Simulation summary

Q: What does SCAN+rVV10 give for cubic MnAu<sub>3</sub> in Pm-3m (remark: not the ground state)?
A: The mean atomic volume is 17 A^3/atom.

Q: What does SevenNet-l3i5 (machine-learned potential) give for rhombohedral LiRuS<sub>3</sub> in R-3?
A: The Voigt–Reuss–Hill shear modulus is 15.94 GPa, the E<sub>Hill</sub> is 42.98 GPa, the elastic constant C<sub>11</sub> is 95.51 GPa, the elastic constant C<sub>12</sub> is 57.14 GPa, the elastic constant C<sub>13</sub> is 34.39 GPa and the elastic constant C<sub>33</sub> is 41.45 GPa.